1. Rh2ZrAl [P4/mmm]: r2SCAN computed electronic band gap 0.00 eV
2. FrInO2 [I-42d], +2% strain applied along the [100] axis: PBEsol lowest ω_opt(Γ) (< 0 if imaginary) 57.33 cm^-1, ε∞ (isotropic average) 4.238, static refractive index n(0) averaged over directions 2.059